Computed values

* 6H-barium titanate, holes: r²SCAN with spin–orbit coupling Seebeck coefficient (1e+18 cm⁻³ doping, 900 K) 806 μV K⁻¹, Seebeck coefficient (1e+19 cm⁻³ doping, 900 K) 608 μV K⁻¹, Seebeck coefficient (1e+20 cm⁻³ doping, 900 K) 411 μV K⁻¹, Seebeck coefficient (1e+21 cm⁻³ doping, 900 K) 224 μV K⁻¹